r2SCAN run on Ti₂Nb₃Mo₄ (P-3m1) finished: ε2^inter(3 eV) = 20, ε2^inter(5 eV) = 16